Simulation summary

formula	space group	method	reflectance (450 nm) [%]	reflectance (550 nm) [%]	reflectance (633 nm) [%]	reflectance (650 nm) [%]
Pd$_6$LaCa$_8$	R$\bar{3}$, No. 148	r2SCAN	39	52	58	58
Sn4AsTe7	P-3m1	r2SCAN+rVV10	58	59	61	60
Ni$_2$HfSi$_3$	I4/mmm, No. 139	r2SCAN	47	52	52	52
CdAu$_3$	Pm$\bar{3}$m, No. 221	r2SCAN	54	62	79	84
CoTiY	P4/nmm, No. 129	r2SCAN	55	43	53	54
Ag$_2$RhZr	I4/mmm, No. 139	r2SCAN	60	55	50	49
Pt$_3$NiCa$_2$Sb$_4$	P$\bar{4}$m2, No. 115	r2SCAN	40	42	50	52
Cu$_2$Sc	I4/mmm, No. 139	r2SCAN	52	43	44	44
ScHf6N8	Fm-3m	r2SCAN	11	19	28	30
IrBaP	Cmce, No. 64	r2SCAN	39	41	40	40
HgLaSi	Cmcm, No. 63	r2SCAN	49	60	63	62
Cu$_6$CaAs$_4$	I4/mmm, No. 139	r2SCAN	37	39	39	39